First-principles data

| compound | space group | functional | result |
|---|---|---|---|
| GdZnGe | P63/mmc | r2SCAN | nearest neighbours (Zn–Ge) 2.48 Å; nearest neighbours (Gd–Zn) 2.96 Å; nearest neighbours (Gd–Ge) 3.06 Å |
| hexagonal GaInZn4O7 | P63/mmc | r2SCAN | nearest neighbours (Ga–O) 1.89 Å; nearest neighbours (Zn–O) 1.96 Å; nearest neighbours (In–O) 2.18 Å |